Simulation summary

- La6SnBi (001) surface in P4/mmm, #123, top layer 2 La, then LaSn and, on the other side, top layer LaBi, then 2 La: r²SCAN mean E_surf 0.72 J/m2, mean direction-averaged surface stress (tensile positive) 1.5 N/m
- Zr4SbAs2P in P-6m2, #187: r²SCAN bare Drude plasma energy 2.60 eV, smallest principal Drude plasma energy ħω_p 1.92 eV, lowest plasmon excitation energy 17.98 eV, plasmonic quality factor −ε_1/ε_2 at 633 nm 0.18, α_s (opaque sample) 45 %, fraction of daylight transmitted by a 10-nm-thick film 32 %
- Ti2Ni9Sb in P4/mmm: r²SCAN L* 83, CIE a* 1, CIELAB b* 0.00, C* 1
- zinc-blende HgSe: optB88-vdW formation enthalpy -0.1 eV atom⁻¹; vs measured: formation enthalpy -58.6 kJ/mol, or -0.304 eV/atom (sphalerite)
- Sc3Pt3CuGe2 in P-62m, #189: r²SCAN Cu quadrupolar coupling constant C_Q (absolute value) 26.3 MHz, frequency of the uppermost Cu NQR line 13.2 MHz, germanium electric field gradient (V_zz) -7.34 ×10²¹ V/m², asymmetry parameter η of the Ge EFG tensor 0.00, Ge quadrupolar coupling constant C_Q (absolute value) 34.8 MHz, frequency of the uppermost Ge NQR line 5.80 MHz
- crystalline Mo3HfC4/HfO2 interface, interfacial oxygen 4.5 nm⁻²: r²SCAN (remark: a learned potential made the glass; this method failed its lab check) effective metal work function 4.212 eV
- CoCuPt8 in Cmmm, #65: HSE (remark: doubtful) CoPt4–CuPt4 mixing energy (I4/mmm endmembers as reference) -11.82 meV/atom
- MoTeS in R3m: r²SCAN r²SCAN bandgap excluding SOC 0.61 eV
- hexagonal BN, Va_B: r²SCAN (remark: v_B can rearrange into a lower defect) (0/-1) level relative to the valence band maximum 1.06 eV, (-1/-2) level relative to the valence band maximum 3.41 eV
- TlInGa2I4 in P2/m, #10: r2SCAN+rVV10 splitting of the top two valence bands 0.38 eV
- C13H10CdFNO5 in P-1, #2: r2SCAN+rVV10 energy above the ground-state hull 209 meV/atom, cohesive energy 5.13 eV atom⁻¹, crystallographic density D_x 2.06 g/cm³
- Hf2Mn3Co in R-3m: PET-OMat-S (machine-learned potential) Hill-averaged shear modulus G_H 51.79 GPa, Hill-averaged Young's modulus 140.9 GPa, c11 211.8 GPa, c12 133.2 GPa, c13 139.5 GPa, c33 276.2 GPa
- AuGaBr5 in C2/c, #15: r2SCAN+rVV10 computed energy gap including spin-orbit interaction 0.00 eV
- orthorhombic ErP5O14: r²SCAN Bader partial charge averaged over Er sites 2.42 e, Bader partial charge averaged over P sites 3.88 e, Bader partial charge averaged over O sites -1.56 e
- KAlSiS4 in I-4, #82: r2SCAN+rVV10 constant-volume specific heat capacity at 298 K 0.668 J/g·K
- YPdZn4 in R3m, #160: MACE-MPA-0 (machine-learned potential) frequency of the lowest Γ-point optical mode (negative values denote imaginary frequencies) 71.67 cm⁻¹